Calculated properties

## triclinic Li5BiO4 in P-1, #2
r2SCAN results
density: 4.71 g/cm³
energy above competing phases: 32 meV/atom
cohesive energy: 3.97 eV/atom

## orthorhombic VNiPt in Imm2, #44
r2SCAN results
density: 13.15 g/cm³
cohesive energy: 5.45 eV/atom
states at Fermi level: 0.77 per eV per atom

## cubic Li2InAs in Fm-3m, #225
r2SCAN+rVV10 results
density: 4.70 g/cm³
energy above competing phases: 177 meV/atom
cohesive energy: 2.67 eV/atom
states at Fermi level: 0.03 per eV per atom

## orthorhombic AgIrF7 in Imma, #74
PBE results
density: 3.69 g/cm³
energy above competing phases: 7 meV/atom
cohesive energy: 3.40 eV/atom
states at Fermi level: 0.72 per eV per atom

## orthorhombic Rb4Cu4Br8Cl3 in Cmmm, #65
r2SCAN+rVV10 results
density: 4.41 g/cm³
energy above competing phases: 13 meV/atom
cohesive energy: 3.06 eV/atom
states at Fermi level: 0.21 per eV per atom

## CsCl-type ScPt, non-spin-polarized
r2SCAN results
density: 11.25 g/cm³
cohesive energy: 6.16 eV/atom
states at Fermi level: 0.54 per eV per atom

## tetragonal Ti2SnO6 in P4_2/mnm, #136
r2SCAN results
density: 5.22 g/cm³
energy above competing phases: 39 meV/atom
cohesive energy: 6.10 eV/atom

## tetragonal RbCrICl2 in P4_2/mcm, #132
r2SCAN+U results
density: 3.58 g/cm³
energy above competing phases: 76 meV/atom

## triclinic CuIrF6 in P-1, #2
r2SCAN results
density: 6.32 g/cm³
energy above competing phases: -58 meV/atom
cohesive energy: 3.77 eV/atom

## chalcostibite CuSbS2 in Pnma
r2SCAN results
density: 4.93 g/cm³
cohesive energy: 3.41 eV/atom
observed: density = 4.95 g/cm³ (chalcostibite, natural mineral)

## Pr2Pt2Te in R-3m
r2SCAN+rVV10 results
density: 9.78 g/cm³
energy above competing phases: 30 meV/atom
states at Fermi level: 0.03 per eV per atom

## orthorhombic cesium tantalate in Pmma, #51
r2SCAN results
density: 6.16 g/cm³
cohesive energy: 6.19 eV/atom

## HgAl2Te4 in I-4
PBEsol results
density: 5.728 g/cm³
mean distance to the nearest neighbour: 2.663 Å
lattice constant a: 6.129 Å
lattice constant c: 11.80 Å
mean distance from the Te site to its 3 nearest neighbours: 2.700 Å
observed: density = 5.81 g/cm³ (defect chalcopyrite (uncertain)), a = 6.004, c = 12.11 Å (defect chalcopyrite (uncertain), 298 K)

## hexagonal ScHfFe4 in P6_3mc, #186
r2SCAN results
density: 8.50 g/cm³
energy above competing phases: 18 meV/atom
cohesive energy: 5.05 eV/atom
states at Fermi level: 0.32 per eV per atom

## tetragonal KNdTe4 in P4/nbm, #125
PBE results
density: 5.30 g/cm³
energy above competing phases: 9 meV/atom

## NaMgH3 in Pnma
r2SCAN results
density: 1.52 g/cm³
energy above competing phases: -16 meV/atom
cohesive energy: 2.26 eV/atom

## hexagonal CsScO2 in P6_3/mmc, #194, non-spin-polarized
PBE results
density: 5.31 g/cm³
cohesive energy: 5.30 eV/atom

## monoclinic GeB5O7F3 in Cc, #9
PBEsol results
density: 2.89 g/cm³

## monoclinic K3YCr2O6 in C2/m, #12
r2SCAN+U results
density: 4.23 g/cm³
energy above competing phases: 52 meV/atom

## orthorhombic YbCrTeO6 in P2_12_12, #18
r2SCAN+U results
density: 7.04 g/cm³

## trigonal CrNbI6 in P-31m, #162
r2SCAN+rVV10 results
density: 5.17 g/cm³
energy above competing phases: 63 meV/atom
cohesive energy: 2.98 eV/atom

## tetragonal CsMnTe2 in I-4m2, #119
r2SCAN results
density: 4.84 g/cm³
energy above competing phases: 155 meV/atom
cohesive energy: 2.88 eV/atom
states at Fermi level: 0.40 per eV per atom

## orthorhombic strontium monobromide in Ibam, #72
r2SCAN results
density: 3.78 g/cm³
energy above competing phases: 168 meV/atom
cohesive energy: 3.21 eV/atom
states at Fermi level: 0.31 per eV per atom

## orthorhombic ZrTaN3 in Cmcm, #63
r2SCAN results
density: 9.34 g/cm³
cohesive energy: 7.12 eV/atom
states at Fermi level: 0.04 per eV per atom

## trigonal Co2TiTa2Te4 in P-3m1, #164
r2SCAN+rVV10 results
density: 7.95 g/cm³
energy above competing phases: 42 meV/atom
cohesive energy: 5.07 eV/atom
states at Fermi level: 0.23 per eV per atom

## La2NiScO6 in P21/c
r2SCAN+U results
density: 6.41 g/cm³
energy above competing phases: 39 meV/atom

## inverse perovskite Sr3NSb
PBEsol results
density: 4.867 g/cm³
mean distance to the nearest neighbour: 2.784 Å
lattice constant a: 5.143 Å
mean distance from the Sb site to its 12 nearest neighbours: 3.636 Å
observed: a = 5.173 Å (cubic antiperovskite)

## monoclinic RbReBr5 in C2/m, #12
r2SCAN+rVV10 results
density: 5.24 g/cm³
energy above competing phases: 117 meV/atom
cohesive energy: 3.13 eV/atom
states at Fermi level: 0.32 per eV per atom

## tetragonal TiNbAl2 in I4/mmm, #139
PBEsol results
density: 5.047 g/cm³
mean distance to the nearest neighbour: 2.792 Å
lattice constant a: 3.949 Å
lattice constant c: 8.217 Å
mean distance from the Nb site to its 12 nearest neighbours: 2.830 Å

## orthorhombic Pt2TeCl2 in Ibam, #72
r2SCAN+rVV10 results
density: 7.86 g/cm³
cohesive energy: 3.97 eV/atom

## orthorhombic NaCaTaS4 in Pnma, #62
r2SCAN+rVV10 results
density: 3.37 g/cm³
cohesive energy: 4.98 eV/atom

## Fe6Si2P in P-62m
r2SCAN results
density: 6.89 g/cm³
cohesive energy: 4.79 eV/atom
states at Fermi level: 0.49 per eV per atom